Simulation summary

| Formula | Symmetry | Functional | Total magnetization from a noncollinear calculation [μB per formula unit] |
|---|---|---|---|
| Mn3WO6 | R3 | r2SCAN+U, by a search for non-collinear orders | 0.00 |
| tetragonal CdMn3S4 | I-42m | r2SCAN, by a search for non-collinear orders | 0.36 |
| cubic CdMn3O4 | P-43m | r2SCAN+U, by a search for non-collinear orders | 0.00 |